DFT results

Calculations on Al<sub>3</sub>O<sub>4</sub>F [Cmcm] with r2SCAN meta-GGA yield a total magnetic moment of 0.00 μB per formula unit. Calculations on BiMgSbTeO8 [C2] with r2SCAN meta-GGA yield a magnetic moment per formula unit of 0.00 μB. With r2SCAN+rVV10, we obtain for CuAlP<sub>4</sub> [P4<sub>1</sub>] a net moment per formula unit of 0.00 μB. With SCAN, we obtain for β-TeO<sub>3</sub> a total magnetic moment of 0.00 μB per formula unit. Calculations on SmSbS [P4/nmm] with r2SCAN meta-GGA (remark: 4f moments left out) yield a magnetic moment of 0.00 μB per formula unit. With r2SCAN meta-GGA, we obtain for NaMn<sub>2</sub>O<sub>4</sub> [Pnma] a magnetic moment of 0.00 μB per formula unit. Calculations on Be(ClO<sub>2</sub>)<sub>2</sub> [C2] with r2SCAN meta-GGA yield a net magnetic moment of 0.00 μB/formula unit. With r2SCAN meta-GGA, we obtain for AgZnNb<sub>3</sub>O<sub>9</sub> [Cc] a total magnetic moment per formula unit of 0.00 μB.